Task: estimate the DFT (r2SCAN) result for hexagonal ScGaAl (#187).
Answer: unit-cell volume 53.19 Å³ and number of atoms in the cell 3

Q: What does HSEsol give for tetragonal Ba$_{4}$Al$_{5}$Te$_{11}$I (#82)?
A: The unit-cell volume (Z = 2) is 1469 Å³.

Task: estimate the DFT-PBEsol result for orthorhombic TiMo$_{3}$CN (#44).
Answer: volume of the unit cell 143.6 Å³ and number of atoms in the cell 12

Task: estimate the DFT (r2SCAN) result for tetragonal La$_{2}$Co$_{2}$PdP$_{4}$ (#115).
Answer: conventional cell volume (9 atoms) 156.9 Å³

Q: What does SevenNet-0 (machine-learned potential) give for In3AsO4 (P63)?
A: The volume of the unit cell is 347.0 Å³ and the number of formula units Z is 2.

Q: What does DFT-PBEsol give for tetragonal LaGeTaO$_{6}$ (#102)?
A: The unit cell volume (18 atoms) is 226.1 Å³.

Q: What does r2SCAN+D3(BJ)-ATM give for SrNbO3 (Pnma)?
A: The unit cell volume is 260.0 Å³, the number of formula units Z is 4 and the volume per atom is 13.00 Å³.

Task: estimate the DFT (r2SCAN) result for tetragonal InGa$_{5}$Al (#123).
Answer: unit cell volume 136.8 Å³ and number of formula units Z 1

Task: estimate the DFT-PBEsol result for orthorhombic Mg$_{4}$SnS$_{3}$Se$_{2}$ (#44).
Answer: conventional cell volume 399.5 Å³ and number of formula units Z 2

Task: estimate the DFT-PBE result for PdPtTe2 (P-3m1).
Answer: cell volume V 90.67 Å³, number of formula units Z 1 and volume per atom 22.67 Å³

Task: estimate the SOGGA result for ZnAgCu (I4mm).
Answer: unit cell volume 81.96 Å³, number of atoms in the cell 6 and volume per atom 13.66 Å³

Task: estimate the DFT (LDA) result for cubic Li$_{3}$Sb (#225).
Answer: conventional cell volume (16 atoms) 262.9 Å³

Task: estimate the DFT (r2SCAN) result for monoclinic Cd$_{2}$Sn$_{2}$AsP$_{3}$ (#5).
Answer: cell volume V 418.6 Å³ and number of formula units Z 2

Q: What does DFT (LDA) give for tetragonal Ba$_{2}$CaWO$_{6}$ (#87)?
A: The unit cell volume (20 atoms) is 284.1 Å³ and the volume per atom is 14.20 Å³.

Q: What does DFT-PBE give for orthorhombic Ta$_{2}$SiGe (#47)?
A: The unit cell volume is 65.78 Å³ and the number of formula units Z is 1.

Q: What does DFT (r2SCAN) give for Na4Hg3Ge (R-3m)?
A: The cell volume (hexagonal axes, 48 atoms) is 1074 Å³ and the volume per atom is 22.37 Å³.